First-principles data

Ac1 Ir1 O1 Sb1 (P4/nmm), Sb-121 Moessbauer spectrometry by DFT (r2SCAN) => δ_IS (Sb, rel. to InSb) 1.48 mm/s, Sb quadrupole interaction eQV_zz 4.27 mm/s, antimony electric field gradient (V_zz) -9.73 ×10²¹ V/m², EFG asymmetry parameter η at the Sb site 0.00
Sc6SnSb2Se3 (C2/m), 121Sb Mössbauer spectrum by DFT (r2SCAN) => δ_IS (Sb, rel. to InSb) 1.48 mm/s, Sb quadrupole interaction eQV_zz 0.24 mm/s, antimony electric field gradient (V_zz) -0.54 ×10²¹ V/m², EFG asymmetry parameter η at the Sb site 0.66
6H-Ba3CoSb2O9, Sb-121 Moessbauer spectrometry by DFT (r2SCAN) => δ_IS (Sb, rel. to InSb) 7.56 mm/s, Sb quadrupole interaction eQV_zz -0.69 mm/s, antimony electric field gradient (V_zz) 1.57 ×10²¹ V/m², EFG asymmetry parameter η at the Sb site 0.12
Sr2Rh4SbAs3 (P-4m2), 121Sb Mössbauer spectrum by DFT (r2SCAN) => δ_IS (Sb, rel. to InSb) 0.95 mm/s, Sb quadrupole interaction eQV_zz 9.57 mm/s, antimony electric field gradient (V_zz) -21.8 ×10²¹ V/m², EFG asymmetry parameter η at the Sb site 0.00
Ca3Pd4Sb2 (C2/m), 121Sb Mössbauer spectrum by DFT (r2SCAN) => δ_IS (Sb, rel. to InSb) 1.76 mm/s, Sb quadrupole interaction eQV_zz 3.27 mm/s, antimony electric field gradient (V_zz) -7.45 ×10²¹ V/m², EFG asymmetry parameter η at the Sb site 0.21
Pd5 Sb1 Se1 (P4/mmm), Sb-121 Moessbauer spectrometry by DFT (r2SCAN) => δ_IS (Sb, rel. to InSb) 1.03 mm/s, Sb quadrupole interaction eQV_zz 0.99 mm/s, antimony electric field gradient (V_zz) -2.26 ×10²¹ V/m², EFG asymmetry parameter η at the Sb site 0.00
C1 Sb1 Si1 Y4 (Cmcm), Sb-121 Moessbauer spectrometry by DFT (r2SCAN) => δ_IS (Sb, rel. to InSb) 1.80 mm/s, Sb quadrupole interaction eQV_zz 4.39 mm/s, antimony electric field gradient (V_zz) -10.0 ×10²¹ V/m², EFG asymmetry parameter η at the Sb site 0.13
Au1 Pd7 Sb2 (I4/mmm), Sb-121 Moessbauer spectrometry by DFT (r2SCAN) => δ_IS (Sb, rel. to InSb) 1.42 mm/s, Sb quadrupole interaction eQV_zz 3.59 mm/s, antimony electric field gradient (V_zz) -8.18 ×10²¹ V/m², EFG asymmetry parameter η at the Sb site 0.00
Mn1 O8 Sb1 Ti2 (Cmmm), Sb-121 Moessbauer spectrometry by DFT (r2SCAN) => δ_IS (Sb, rel. to InSb) 8.02 mm/s, Sb quadrupole interaction eQV_zz 2.69 mm/s, antimony electric field gradient (V_zz) -6.14 ×10²¹ V/m², EFG asymmetry parameter η at the Sb site 0.31
La2ZnSb (Amm2), 121Sb Mössbauer spectrum by r²SCAN+rVV10 => δ_IS (Sb, rel. to InSb) 1.34 mm/s, Sb quadrupole interaction eQV_zz 3.54 mm/s, antimony electric field gradient (V_zz) -8.08 ×10²¹ V/m², EFG asymmetry parameter η at the Sb site 0.20
Li5 S1 Sb1 (P4/mmm), Sb-121 Moessbauer spectrometry by DFT (r2SCAN) => δ_IS (Sb, rel. to InSb) 2.10 mm/s, Sb quadrupole interaction eQV_zz -0.60 mm/s, antimony electric field gradient (V_zz) 1.37 ×10²¹ V/m², EFG asymmetry parameter η at the Sb site 0.00
Ca1 Pt5 Sb1 (R-3), Sb-121 Moessbauer spectrometry by DFT (r2SCAN) => δ_IS (Sb, rel. to InSb) 0.61 mm/s, Sb quadrupole interaction eQV_zz 9.15 mm/s, antimony electric field gradient (V_zz) -20.9 ×10²¹ V/m², EFG asymmetry parameter η at the Sb site 0.00
Au2 Mg2 Sb1 (P4/mbm), Sb-121 Moessbauer spectrometry by DFT (r2SCAN) => δ_IS (Sb, rel. to InSb) -2.43 mm/s
LaBi2Sb (P4/mmm), 121Sb Mössbauer spectrum by r²SCAN+rVV10 => δ_IS (Sb, rel. to InSb) -2.01 mm/s, Sb quadrupole interaction eQV_zz -15.64 mm/s, antimony electric field gradient (V_zz) 35.7 ×10²¹ V/m², EFG asymmetry parameter η at the Sb site 0.00